First-principles data

With r2SCAN, we obtain for Li3Ti4Ir4CuSi4 in P-43m a magnetic moment per formula unit of 0.00 μB.
Calculations on Cs2SiB4O9 in C2 with r2SCAN yield a magnetic moment of 0.00 μB per formula unit.
Calculations on Ba2CdAs2 in Cmc2_1 with r2SCAN+rVV10 yield a magnetic moment per formula unit of 0.00 μB.
With HISS, we obtain for MoRuNiAl in F-43m (remark: another spin order may be lower) a total magnetic moment per formula unit of 3.0 μB.
Calculations on Co3GeSi5 in P3m1 with PBEsol yield a magnetic moment per formula unit of 0.00 μB.
Calculations on Ba2CaRhO6 in Fm-3m with r2SCAN yield a magnetic moment of 0.00 μB/formula unit.
With rVV10, we obtain for TiCr2AlC2 in P6_3/mmc (remark: other calculations of this phase find no net moment) a net moment of 1.44 μB/formula unit.
Calculations on K2CoPdF6 in I4/m with HSE06 yield a magnetic moment of 0.00 μB per formula unit.